Calculated properties

formula; space group; system; theory; remark; formation energy [eV per atom]; measured
PrPd2As2; I4/mmm; -; r2SCAN meta-GGA; -; -0.9; -
HfSiSe1−xSx (x = 0.75); P4/nmm; disordered solid solution; r2SCAN+rVV10; -; -1.3; -
MgHgTe2; C2/c; -; DFT-LDA; -; -0.4; -
CaMnFeGe2; I-4m2; -; r2SCAN meta-GGA; -; -0.4; -
ZrTiPd; P4/nmm; -; BEEF-vdW; -; -0.4; -
Sr2Li2Si5O13; P-1; -; r2SCAN meta-GGA; -; -3.0; -
Zr4CuC2N; R-3m; -; DFT (PBEsol); -; -1.0; -
RbCeCoO4; P21/m; -; r2SCAN+U; -; -2.3; -
Cd4S3Se; I4/mmm; -; DFT (PBEsol); -; -0.5; -
Pd3BaNa4F12; Im-3; -; r2SCAN meta-GGA; -; -2.5; -
AuHF6; C2; -; r2SCAN+rVV10; -; -1.2; -
Fe6BSi2; P-62m; -; PET-OMat-S (machine-learned potential); -; -0.3; -
SrHCl; P4/nmm; -; r2SCAN+rVV10; -; -1.9; -
Pt5RhBa12; C2/m; -; r2SCAN+rVV10; -; -0.6; -
B2O3; Fdd2; -; HSE06 hybrid DFT; -; -2.5; B2O3 (phase not stated): formation enthalpy -302 kcal/mol (298 K, crystalline)
C16H8Br2P2O2; P21/c; -; rVV10; doubtful: the cells may differ in a second way, such as a distortion that only some of them made, so their differences needn't come from the stated change; -0.1; -
Co3In; P4/nmm; -; r2SCAN meta-GGA; -; 0.0; -
Ag5Ca6Sb; Immm; -; r2SCAN meta-GGA; -; -0.4; -
GaPbCl3; C2/m; -; r2SCAN+rVV10; -; -1.1; -
Pb6SSeTe4; Cm; -; DFT (PBEsol); -; -0.4; -
ZnYSi; P63/mmc; -; r2SCAN meta-GGA; -; -0.7; -
SrSeO3; P21/m; -; r2SCAN meta-GGA; -; -2.1; SrSeO3 (phase not stated): formation enthalpy -2.1803 eV/atom (298.15 K, reaction calorimetry)
Ni9SnSi2; P4/mmm; -; r2SCAN meta-GGA; -; -0.3; -
Au2K2Cs2O; C2/m; -; r2SCAN meta-GGA; -; -0.6; -
LaPt2Au10; Fmmm; -; r2SCAN meta-GGA; -; -0.3; -
Ra2LaBiO6; C2/m; -; r2SCAN meta-GGA; -; -2.6; -
Pd3CoTe8; C2/m; -; r2SCAN+rVV10; -; -0.3; -
Sn2AuCo; P-3m1; -; PET-OMat-S (machine-learned potential); -; -0.1; -
Zr2SeS; P-3m1; -; MACE-MPA-0 (machine-learned potential); -; -1.4; -
Na2Ge2BiSbTe6; Cm; -; r2SCAN meta-GGA; -; -0.4; -
Ga2Al2N3As; P3m1; -; SCAN+rVV10; doubtful: the cell isn't fully relaxed; -0.6; -
Hf3Zr2WN6; P3m1; -; DFT-LDA; doubtful: it includes the strain energy of another functional's geometry; -1.8; -